DFT results

r2SCAN+rVV10 predicts that ZnGa2SiP4 in I-42m has a volume of the unit cell of 310.7 Å³ and a number of atoms in the cell of 16.